Simulation summary

rhombohedral cobalt metastannate (CoSnO3) (space group R-3), at 300 K / r²SCAN+U / a-axis lattice thermal conductivity 12 W m-1 K-1 / b-direction phonon thermal conductivity k_ph 12 W m-1 K-1 / c-axis lattice thermal conductivity 10 W m-1 K-1
NiSi0.5Ge0.5(010)//Si0.5Ge0.5(001) interface, Y on Ni site, 1.62×10¹⁴ per cm² / r2SCAN meta-GGA (remark: another sort of site lies lower; a lone dopant may differ; an idealized interface; this method failed its lab check) / substitutional impurity energy on the germanium site in the bulk region of Si0.5Ge0.5, referenced to the principal interface site 2.37 eV / solute energy relative to the main interface site (substituted for Ge, second atomic layer on the NiSi0.5Ge0.5 side) -0.60 eV / solute energy relative to the main interface site (substituted for Ni, second atomic layer on the NiSi0.5Ge0.5 side) 0.00 eV / substitutional impurity energy on the nickel site in the bulk region of NiSi0.5Ge0.5, referenced to the principal interface site 1.89 eV / substitutional impurity energy on the germanium site in the bulk region of NiSi0.5Ge0.5, referenced to the principal interface site 0.30 eV